DFT results

1. chalcopyrite AlCuS$_{2}$: PBE cell volume 302.4 Å³, number of formula units Z 4
2. orthorhombic ordered Na$_{0.25}$Rb$_{0.75}$H (No. 47): PBE cell volume V (8 atoms) 195.0 Å³
3. LiScHf2O6 (R3): N12-SX unit-cell volume (hexagonal axes, Z = 3) 352.6 Å³
4. BaAlF6 (Fm-3m): HSEsol unit cell volume (Z = 4) 659.4 Å³